{"compound": "ZnIn2SnSb4", "space_group": "I-42m", "method": "r2SCAN+rVV10", "mean on site force constant (Zn) [N/m]": 85, "mean on site force constant (In) [N/m]": 116, "mean on site force constant (Sn) [N/m]": 133, "mean on site force constant (Sb) [N/m]": 132}
{"compound": "NaScS2", "space_group": "R-3m", "method": "DFT-r2SCAN", "mean on site force constant (Na) [N/m]": 38, "mean on site force constant (Sc) [N/m]": 134, "mean on site force constant (S) [N/m]": 111}
{"compound": "Mg2TeS", "space_group": "I-42d", "method": "r2SCAN+rVV10", "mean on site force constant (Mg) [N/m]": 95, "mean on site force constant (Te) [N/m]": 102, "mean on site force constant (S) [N/m]": 118}
{"compound": "SnBSe3", "space_group": "P1", "method": "r2SCAN+rVV10", "mean on site force constant (Sn) [N/m]": 81, "mean on site force constant (B) [N/m]": 204, "mean on site force constant (Se) [N/m]": 143}
{"compound": "LaInS3", "space_group": "P2_1/m", "method": "r2SCAN+rVV10", "mean on site force constant (La) [N/m]": 100, "mean on site force constant (In) [N/m]": 152, "mean on site force constant (S) [N/m]": 105}
{"compound": "WNi4", "space_group": "I4/m", "method": "DFT-r2SCAN", "mean on site force constant (W) [N/m]": 236, "mean on site force constant (Ni) [N/m]": 164}
{"compound": "murdochite-type Mg6MnO8", "method": "r2SCAN+U", "mean on site force constant (Mg) [N/m]": 187, "mean on site force constant (Mn) [N/m]": 529, "mean on site force constant (O) [N/m]": 218}
{"compound": "BaPdWO6", "space_group": "P312", "method": "DFT-r2SCAN", "mean on site force constant (Ba) [N/m]": 79, "mean on site force constant (Pd) [N/m]": 568, "mean on site force constant (W) [N/m]": 533, "mean on site force constant (O) [N/m]": 219}
{"compound": "CaIn2SnTe4", "space_group": "P2/m", "method": "r2SCAN+rVV10", "mean on site force constant (Ca) [N/m]": 64, "mean on site force constant (In) [N/m]": 42, "mean on site force constant (Sn) [N/m]": 40, "mean on site force constant (Te) [N/m]": 55}
{"compound": "ScV(PO4)2", "space_group": "C2/m", "method": "r2SCAN+U", "mean on site force constant (Sc) [N/m]": 229, "mean on site force constant (V) [N/m]": 320, "mean on site force constant (P) [N/m]": 988, "mean on site force constant (O) [N/m]": 348}
{"compound": "AgPdF6", "space_group": "P-1", "method": "DFT-r2SCAN", "mean on site force constant (Ag) [N/m]": 184, "mean on site force constant (Pd) [N/m]": 731, "mean on site force constant (F) [N/m]": 138}
{"compound": "BaSrMgAs2", "space_group": "Cmc21", "method": "r2SCAN+rVV10", "mean on site force constant (Ba) [N/m]": 78, "mean on site force constant (Sr) [N/m]": 65, "mean on site force constant (Mg) [N/m]": 75, "mean on site force constant (As) [N/m]": 85}
{"compound": "NdB3O6", "space_group": "C2/c", "method": "DFT-r2SCAN", "mean on site force constant (Nd) [N/m]": 217, "mean on site force constant (B) [N/m]": 588, "mean on site force constant (O) [N/m]": 392}
{"compound": "SrCrAsO6", "space_group": "P312", "method": "r2SCAN+U", "mean on site force constant (Sr) [N/m]": 90, "mean on site force constant (Cr) [N/m]": 491, "mean on site force constant (As) [N/m]": 516, "mean on site force constant (O) [N/m]": 242}
{"compound": "ZrNi2Al5", "space_group": "I4/mmm", "method": "DFT-r2SCAN", "mean on site force constant (Zr) [N/m]": 225, "mean on site force constant (Ni) [N/m]": 126, "mean on site force constant (Al) [N/m]": 134}
{"compound": "Cu3PS4", "space_group": "I-42m", "method": "DFT-r2SCAN", "mean on site force constant (Cu) [N/m]": 68, "mean on site force constant (P) [N/m]": 275, "mean on site force constant (S) [N/m]": 164}
{"compound": "Zn5Se4S", "space_group": "P3m1", "method": "DFT-r2SCAN", "mean on site force constant (Zn) [N/m]": 102, "mean on site force constant (Se) [N/m]": 142, "mean on site force constant (S) [N/m]": 130}
{"compound": "LaNb(PO4)2(SO4)", "space_group": "Cc", "method": "DFT-r2SCAN", "mean on site force constant (La) [N/m]": 231, "mean on site force constant (Nb) [N/m]": 539, "mean on site force constant (P) [N/m]": 991, "mean on site force constant (S) [N/m]": 1235, "mean on site force constant (O) [N/m]": 351}
{"compound": "Sm3SbO7", "space_group": "Cmcm", "method": "DFT-r2SCAN", "mean on site force constant (Sm) [N/m]": 214, "mean on site force constant (Sb) [N/m]": 577, "mean on site force constant (O) [N/m]": 191}
{"compound": "Na3LiPb2O6", "space_group": "C2/m", "method": "DFT-r2SCAN", "mean on site force constant (Na) [N/m]": 60, "mean on site force constant (Li) [N/m]": 31, "mean on site force constant (Pb) [N/m]": 341, "mean on site force constant (O) [N/m]": 140}
{"compound": "LiP5", "space_group": "Pna2_1", "method": "DFT-r2SCAN", "mean on site force constant (Li) [N/m]": 27, "mean on site force constant (P) [N/m]": 193}
{"compound": "ZrNb(PO4)3", "space_group": "R3c", "method": "DFT-r2SCAN", "mean on site force constant (Zr) [N/m]": 424, "mean on site force constant (Nb) [N/m]": 548, "mean on site force constant (P) [N/m]": 1003, "mean on site force constant (O) [N/m]": 358}
{"compound": "FrNbV2O8", "space_group": "P-3m1", "method": "r2SCAN+U", "mean on site force constant (Fr) [N/m]": 26, "mean on site force constant (Nb) [N/m]": 416, "mean on site force constant (V) [N/m]": 785, "mean on site force constant (O) [N/m]": 239}
{"compound": "AuInS", "space_group": "P2_1/c", "method": "DFT-r2SCAN", "mean on site force constant (Au) [N/m]": 132, "mean on site force constant (In) [N/m]": 132, "mean on site force constant (S) [N/m]": 127}
{"compound": "24R-SiC", "space_group": "R3m", "method": "DFT-r2SCAN", "mean on site force constant (Si) [N/m]": 421, "mean on site force constant (C) [N/m]": 406}
{"compound": "half-Heusler ZrCoBi", "method": "DFT-r2SCAN", "mean on site force constant (Zr) [N/m]": 170, "mean on site force constant (Co) [N/m]": 148, "mean on site force constant (Bi) [N/m]": 186}
{"compound": "Ba2CaTe3", "space_group": "P-3m1", "method": "r2SCAN+rVV10", "mean on site force constant (Ba) [N/m]": 65, "mean on site force constant (Ca) [N/m]": 51, "mean on site force constant (Te) [N/m]": 60}
{"compound": "Zn3CrN4", "space_group": "Pmn2_1", "method": "DFT-r2SCAN", "mean on site force constant (Zn) [N/m]": 146, "mean on site force constant (Cr) [N/m]": 659, "mean on site force constant (N) [N/m]": 268}
{"compound": "InP4N7", "space_group": "Pmn2_1", "method": "DFT-r2SCAN", "mean on site force constant (In) [N/m]": 39, "mean on site force constant (P) [N/m]": 761, "mean on site force constant (N) [N/m]": 461}
{"compound": "Sr2BiAlS5", "space_group": "Cmc2_1", "method": "DFT-r2SCAN", "mean on site force constant (Sr) [N/m]": 67, "mean on site force constant (Bi) [N/m]": 120, "mean on site force constant (Al) [N/m]": 192, "mean on site force constant (S) [N/m]": 101}
{"compound": "Gd2VO4(AsO4)", "space_group": "I-4m2", "method": "DFT-r2SCAN", "mean on site force constant (Gd) [N/m]": 215, "mean on site force constant (V) [N/m]": 817, "mean on site force constant (As) [N/m]": 789, "mean on site force constant (O) [N/m]": 250}
{"compound": "CH4N3Rb", "space_group": "Pnma", "method": "r2SCAN+rVV10", "mean on site force constant (Rb) [N/m]": 38, "mean on site force constant (C) [N/m]": 846, "mean on site force constant (N) [N/m]": 643, "mean on site force constant (H) [N/m]": 255}